Simulation summary

Task: estimate the PBEsol result for antimony(III) oxide (Sb2O3) (space group Fdd2, orthorhombic).
Answer: unit cell volume (Z = 8) 838.0 Å³

Task: estimate the r²SCAN result for rhombohedral lanthanum gallate.
Answer: volume of the unit cell (hexagonal axes, Z = 6) 353.7 Å³

Task: estimate the PET-OMat-S (machine-learned potential) result for B2 WMo.
Answer: conventional cell volume 31.95 Å³ and number of atoms in the cell 2

Task: estimate the r²SCAN result for TlSe-type InGaSe2 (space group I4/mcm).
Answer: unit cell volume 417.4 Å³ and number of formula units Z 4

Task: estimate the r²SCAN+D3(BJ) result for vanadium digermanide (VGe2) (space group I4/mmm, tetragonal).
Answer: unit-cell volume 85.25 Å³, number of atoms in the cell 6 and volume per atom 14.21 Å³

Task: estimate the r²SCAN+rVV10 result for GaSi2Sb (space group Pmn21, orthorhombic).
Answer: unit cell volume (Z = 6) 573.1 Å³ and volume per atom 23.88 Å³

Q: What does LDA give for FeOCl-type titanium nitride bromide?
A: The cell volume (Z = 2) is 103.9 Å³.

Q: What does PBE+D3(BJ) give for AuGaSe2 (space group P-6m2, hexagonal)?
A: The cell volume V is 322.1 Å³ and the number of formula units Z is 3.

Task: estimate the r²SCAN result for RbCuMnSe2 (space group I-4m2, tetragonal).
Answer: unit cell volume 240.3 Å³ and number of atoms in the cell 10

Q: What does r²SCAN+rVV10 give for scheelite-type barium molybdate?
A: The conventional cell volume (24 atoms) is 394.8 Å³.

Q: What does PBEsol give for LaNiBN (space group P4/nmm, tetragonal)?
A: The unit-cell volume (8 atoms) is 101.1 Å³.

Q: What does SCAN give for B2 CoFe?
A: The cell volume V (2 atoms) is 22.82 Å³.

Q: What does rVV10 give for VHf2Se4S2 (space group C2/m, monoclinic)?
A: The unit cell volume is 417.3 Å³, the number of atoms in the cell is 18 and the volume per atom is 23.18 Å³.

Task: estimate the r²SCAN+SOC result for MgHf2C (space group R-3m, rhombohedral).
Answer: cell volume V (hexagonal axes) 215.7 Å³ and number of formula units Z 3

Task: estimate the r²SCAN result for NiPd5Al6 (space group Immm).
Answer: unit cell volume (24 atoms) 331.7 Å³

Q: What does PBEsol give for MgGe2S2Se (space group I4/mmm, tetragonal)?
A: The volume of the unit cell is 233.7 Å³ and the number of formula units Z is 2.

Q: What does PBE give for α-molybdenum disilicide?
A: The volume of the unit cell is 81.53 Å³ and the number of formula units Z is 2.

Task: estimate the PBE result for W3SO12 (space group Pmmm, orthorhombic).
Answer: cell volume V 203.2 Å³, number of atoms in the cell 16 and volume per atom 12.70 Å³

Q: What does LDA give for Cd2SSe (space group R3m, rhombohedral)?
A: The cell volume V (hexagonal axes) is 249.8 Å³ and the number of formula units Z is 3.

Task: estimate the SG4 result for tin ditelluride (SnTe2) (space group Pa-3, cubic).
Answer: unit-cell volume (12 atoms) 408.6 Å³

Task: estimate the MACE-MPA-0 (machine-learned potential) result for TaNb5AsP5 (space group Imm2, orthorhombic).
Answer: volume of the unit cell 380.6 Å³ and number of atoms in the cell 24

Q: What does r²SCAN+U+rVV10 give for ScWO4 (space group P2/c, monoclinic)?
A: The unit cell volume is 136.0 Å³ and the number of atoms in the cell is 12.

Q: What does PET-OMAD-S (machine-learned potential) give for ScTaInAs (space group Pmmn)?
A: The unit-cell volume (8 atoms) is 162.3 Å³ and the volume per atom is 20.29 Å³.

Q: What does LDA give for Sc4AlInN6 (space group Cmmm, orthorhombic)?
A: The cell volume V (Z = 2) is 259.1 Å³.